Calculated properties

Task: estimate the r²SCAN + SOC result for C₈H₁₃NO₂ (P2₁).
Answer: valence spin splitting 0.00 meV and conduction spin splitting 0.00 meV

Task: estimate the r²SCAN + SOC result for Br2 Cl4 Se1 Tl2 (I4/m).
Answer: valence spin splitting 0.00 meV, valence spin splitting coefficient α 0.00 eV Å, conduction spin splitting 0.00 meV and conduction spin splitting coefficient α 0.00 eV Å

Q: What does r²SCAN + SOC give for In5 K1 S8 (C2/m)?
A: The valence spin splitting is 0.00 meV, the valence spin splitting coefficient α is 0.00 eV Å, the conduction spin splitting is 0.00 meV and the conduction spin splitting coefficient α is 0.00 eV Å.

Q: What does r²SCAN + SOC give for Br1 F1 I1 Tl3 (P2₁/m)?
A: The valence spin splitting is 0.00 meV, the valence spin splitting coefficient α is 0.00 eV Å, the conduction spin splitting is 0.00 meV and the conduction spin splitting coefficient α is 0.00 eV Å.

Q: What does r²SCAN + SOC give for Ba1 Br8 Cd1 Sr2 (P2/m)?
A: The valence spin splitting is 0.00 meV, the valence spin splitting coefficient α is 0.00 eV Å, the conduction spin splitting is 0.00 meV and the conduction spin splitting coefficient α is 0.00 eV Å.

Task: estimate the r²SCAN + SOC result for Cu2 S4 Si1 Sr1 (I222).
Answer: valence spin splitting 0.00 meV, valence spin splitting coefficient α 0.06 eV Å and conduction spin splitting 0.00 meV

Q: What does r²SCAN + SOC give for Hg2In2ZrCl6 (C2/m)?
A: The valence spin splitting is 0.00 meV, the valence spin splitting coefficient α is 0.00 eV Å, the conduction spin splitting is 0.00 meV and the conduction spin splitting coefficient α is 0.00 eV Å.

Task: estimate the r²SCAN + SOC result for Ba1 Pa1 S4 Tl1 (I4mm).
Answer: valence spin splitting 0.00 meV, valence spin splitting coefficient α 0.05 eV Å and conduction spin splitting 0.00 meV

Q: What does r²SCAN + SOC give for S2 Sb2 Se1 (R3̄m)?
A: The valence spin splitting is 0.00 meV, the valence spin splitting coefficient α is 0.00 eV Å, the conduction spin splitting is 0.00 meV and the conduction spin splitting coefficient α is 0.00 eV Å.

Q: What does r²SCAN + SOC give for CoSnS (P21/c)?
A: The valence spin splitting is 0.00 meV, the valence spin splitting coefficient α is 0.00 eV Å, the conduction spin splitting is 0.00 meV and the conduction spin splitting coefficient α is 0.00 eV Å.

Task: estimate the r²SCAN + SOC result for Ca1 F5 Sc1 (Immm).
Answer: valence spin splitting 0.00 meV, valence spin splitting coefficient α 0.00 eV Å, conduction spin splitting 0.00 meV and conduction spin splitting coefficient α 0.00 eV Å

Task: estimate the r²SCAN + SOC result for orthorhombic BaI₂ (Pnma).
Answer: valence spin splitting 0.00 meV, valence spin splitting coefficient α 0.00 eV Å, conduction spin splitting 0.00 meV and conduction spin splitting coefficient α 0.00 eV Å

Q: What does r²SCAN + SOC give for B1 O6 Rb1 Si2 (P2₁2₁2₁)?
A: The valence spin splitting is 0.00 meV and the conduction spin splitting is 0.00 meV.

Task: estimate the r²SCAN + SOC result for Br1 Mg1 O2 Sb1 (P2₁/m).
Answer: valence spin splitting 0.00 meV, valence spin splitting coefficient α 0.00 eV Å, conduction spin splitting 0.00 meV and conduction spin splitting coefficient α 0.00 eV Å